BLYP run on HfZrRh6 (P4/mmm, no. 123) finished: enthalpy of formation = -0.74 eV per atom
SevenNet-l3i5 (machine-learned potential) run on BaZnGa (P-6m2, no. 187) finished: enthalpy of formation = -0.36 eV per atom
MACE-MPA-0 (machine-learned potential) run on SrMgZnIn2 (I-4m2, no. 119) finished: enthalpy of formation = -0.26 eV per atom
r2SCAN+rVV10 run on AgPSe3F6 (C2/m, no. 12) finished: enthalpy of formation = -1.84 eV per atom
r²SCAN run on Li8SrCd4 (I4/mmm, no. 139) finished: enthalpy of formation = -0.19 eV per atom
rev-vdW-DF2 run on LiPO2 (P21/m, no. 11) finished: enthalpy of formation = -1.88 eV per atom
r2SCAN+U run on AgCuF3 (P-1, no. 2) finished: enthalpy of formation = -1.61 eV per atom
r²SCAN run on DyNi4P2 (P42/mnm, no. 136) finished: enthalpy of formation = -0.87 eV per atom
PET-MAD-S 1.6 (machine-learned potential) run on TiW2Al5 (P4/mmm) finished: enthalpy of formation = -0.20 eV per atom
r2SCAN+SOC run on Ta4Pt4AlIn3 (P-43m, no. 215) finished: enthalpy of formation = -0.58 eV per atom
r2SCAN+rVV10 run on Pt2Ga2Te5 (C2/m, no. 12) finished: enthalpy of formation = -0.36 eV per atom
r²SCAN run on K4BaGe3O9 (C2, no. 5) finished: enthalpy of formation = -2.10 eV per atom
r2SCAN+rVV10 run on Ag2PdBr4 (Cmce, no. 64) finished: enthalpy of formation = -0.41 eV per atom
r2SCAN+rVV10 run on Ba8Sn4S15 (Pca21, no. 29) finished: enthalpy of formation = -1.75 eV per atom
GGA-PBEsol run on ZnHfO3 (Amm2, no. 38) finished: enthalpy of formation = -2.34 eV per atom
r²SCAN run on CaAu2In3 (Pmc21, no. 26) finished: enthalpy of formation = -0.52 eV per atom
GGA-PBEsol run on Mg6ZnO7 (Immm) finished: enthalpy of formation = -2.62 eV per atom
r2SCAN+rVV10 run on C15H10ClNO2 (P-1, no. 2) finished: enthalpy of formation = -0.12 eV per atom
rMS-RPBEl run on RhSnTe (P21/c, no. 14) (remark: doubtful: it includes the strain energy of another functional's geometry) finished: enthalpy of formation = -0.54 eV per atom
r2SCAN+rVV10 run on RuPoBr6 (P-31c, no. 163) finished: enthalpy of formation = -0.42 eV per atom
LDA run on Rb2SnBrI3 (I4mm, no. 107) (remark: doubtful: it includes the strain energy of another functional's geometry) finished: enthalpy of formation = -1.33 eV per atom
r²SCAN run on SrPd4Ga8 (I4/mmm, no. 139) finished: enthalpy of formation = -0.51 eV per atom
r2SCAN+D3(BJ)-ATM run on In6Si5 (R-3c, no. 167) finished: enthalpy of formation = 0.23 eV per atom
r2SCAN+rVV10 run on CsLaS2 (R-3m, no. 166) finished: enthalpy of formation = -2.19 eV per atom
SCAN run on Na3TaS4 (I-42m, no. 121) (remark: doubtful: it includes the strain energy of another functional's geometry) finished: enthalpy of formation = -1.31 eV per atom
HSE run on Ag2AlBSe4 (I-4, no. 82) finished: enthalpy of formation = -0.46 eV per atom
GGA-PBEsol run on Sn3PbS3Se (Pmmm) finished: enthalpy of formation = -0.48 eV per atom
PET-OMat-S (machine-learned potential) run on ZnCdTe2 (R3m, no. 160) finished: enthalpy of formation = -0.45 eV per atom
r²SCAN run on Ti2NiRh5 (Pbam) finished: enthalpy of formation = -0.64 eV per atom
r²SCAN run on Y2CoSe (Cmcm, no. 63) finished: enthalpy of formation = -1.07 eV per atom
r²SCAN run on Ag3RuCl2F6 (C2/m) finished: enthalpy of formation = -1.45 eV per atom
rVV10 run on Al3InSe8 (Cm, no. 8) finished: enthalpy of formation = -0.52 eV per atom